First-principles data

[r²SCAN+U and HSE06] FeO5SbSr [C2/c, #15]: strongest infrared line = 662 cm-1, strongest infrared line's intensity = 1022 km/mol, total infrared intensity = 6066 km/mol, highest polar longitudinal frequency = 812 cm-1
[r²SCAN and HSE06] CaNbO7Si2 [C2, #5]: strongest infrared line = 938 cm-1, strongest infrared line's intensity = 2302 km/mol, total infrared intensity = 11193 km/mol, highest polar longitudinal frequency = 1101 cm-1
[r2SCAN] CdGaPS [R3m, #160]: strongest infrared line = 340 cm-1, strongest infrared line's intensity = 499 km/mol, total infrared intensity = 1344 km/mol, highest polar longitudinal frequency = 371 cm-1
[r2SCAN] Ga2S3 [Imm2, #44]: strongest infrared line = 294 cm-1, strongest infrared line's intensity = 539 km/mol, total infrared intensity = 1633 km/mol, highest polar longitudinal frequency = 442 cm-1 [experiment: Ga2S3 (γ, F-43m): zone-centre LO phonon 10.8 THz (298 K, infrared reflectivity)]